Calculations on tetragonal Fe₂TaC (I4/mmm) with r2SCAN yield a self-consistent anisotropy field Ba at the r2SCAN level of -6.8 T, a self-consistent r2SCAN magnetic hardness parameter of 0.00, an upper bound on the magnetic energy product calculated self-consistently with r²SCAN of 0 kJ/m³ and a magnetization μ_0M (r2SCAN) of 1.25 T.